Calculated properties

1. BiLaCs2Se4 (space group No. 10): GGA-PBEsol V/N 34.0 Å3/atom
2. VNaO2 (space group No. 12): r²SCAN+U electric field gradient V_zz at Na -1.23 ×10²¹ V/m², η_Q(Na) 0.17, abs(C_Q) for Na 3.10 MHz, highest nuclear quadrupole resonance frequency of sodium 1.56 MHz, electric field gradient V_zz at V -6.40 ×10²¹ V/m², η_Q(V) 0.91